First-principles data

We ran r²SCAN on MgCdS₂ (P3m1, No. 156) and found that its formation enthalpy is -1.2 eV per atom.

We ran r²SCAN+rVV10 on CaPbSb2Br4 (P3m1) and found that its formation enthalpy is -1.2 eV per atom.

When Pt₃B (Cm, No. 8) is calculated with r²SCAN, the formation enthalpy is -0.2 eV per atom.

When ullmannite-type NiSbSe is calculated with r²SCAN, the formation enthalpy is -0.3 eV per atom.

We ran r²SCAN on Nb3Co2Rh4B6 (P1) and found that its formation enthalpy is -0.5 eV per atom.

When AlCoCe (Cmcm, No. 63) is calculated with PBE, the formation enthalpy is -0.4 eV per atom.

We ran LDA on ReNbS₄ (P6̄m2, No. 187) (remark: doubtful: it includes the strain energy of another functional's geometry) and found that its formation enthalpy is -0.9 eV per atom.

When Ti₃O (R3̄, No. 148) is calculated with r²SCAN, the formation enthalpy is -1.5 eV per atom.

When InTi₂B (P6₃/mmc, No. 194) is calculated with MACE-MPA-0 (machine-learned potential), the formation enthalpy is -0.4 eV per atom.

We ran PBE on Ti₂CsSe₄ (R3̄m, No. 166) (no spin) and found that its formation enthalpy is -1.2 eV per atom.

We ran r²SCAN+rVV10 on MnUSbN (P4/nmm, No. 129) and found that its formation enthalpy is -1.0 eV per atom.

When RbAuI₄O₁₂ (C2, No. 5) is calculated with PBE, the formation enthalpy is -0.4 eV per atom.

When Ba2PbWO6 (C2/m) is calculated with r²SCAN, the formation enthalpy is -2.5 eV per atom.

We ran PBEsol on InB₂N₂P (P3m1, No. 156) and found that its formation enthalpy is -0.2 eV per atom.

We ran r²SCAN+rVV10 on NaS₂O₃ (C2, No. 5) and found that its formation enthalpy is -1.4 eV per atom.

We ran r²SCAN on ThCdK₂O₄ (P2/m, No. 10) and found that its formation enthalpy is -2.4 eV per atom.

When Ir4Te7Se (P3m1) is calculated with r²SCAN+rVV10, the formation enthalpy is -0.3 eV per atom.

We ran optB86b-vdW on NbW₂CN₂ (P3m1, No. 156) and found that its formation enthalpy is -0.6 eV per atom.

When BiNaO₂ (Pm, No. 6) is calculated with HSE06+D3, the formation enthalpy is -1.3 eV per atom.

When HfVNbN3 (I4mm) is calculated with PET-MAD-S 1.6 (machine-learned potential), the formation enthalpy is -1.4 eV per atom.

We ran r²SCAN+rVV10 on Mg₂Na₃PBr₄ (R3̄m, No. 166) and found that its formation enthalpy is -1.5 eV per atom.

We ran rev-vdW-DF2 on HgLuTlSe₃ (P1̄, No. 2) and found that its formation enthalpy is -0.9 eV per atom.

When TlLiCs₂F₆ (R3̄m, No. 166) is calculated with r²SCAN, the formation enthalpy is -2.7 eV per atom.

We ran r²SCAN on Mn₂KSbO (I4mm, No. 107) and found that its formation enthalpy is -0.8 eV per atom.

We ran r²SCAN+rVV10 on Ir₃CsGe₅ (P6/mmm, No. 191) and found that its formation enthalpy is 0.0 eV per atom.

We ran PBE on inverse perovskite PbNd₃N and found that its formation enthalpy is -0.9 eV per atom.

We ran r²SCAN on Zr₄MgC₂N₃ (P3m1, No. 156) and found that its formation enthalpy is -1.4 eV per atom.

When WSn₂O₅ (C2/m, No. 12) is calculated with r²SCAN+rVV10, the formation enthalpy is -1.8 eV per atom.

We ran r²SCAN+rVV10 on GaSn3F9 (R-3) and found that its formation enthalpy is -2.6 eV per atom.

When SnHgN₂ (P3m1, No. 156) is calculated with PBEsol, the formation enthalpy is 0.6 eV per atom.

When RaGaAl (P-6m2) is calculated with PBEsol, the formation enthalpy is -0.2 eV per atom.

When Pd₂MnLu₂ (Cmce, No. 64) is calculated with r²SCAN, the formation enthalpy is -0.7 eV per atom.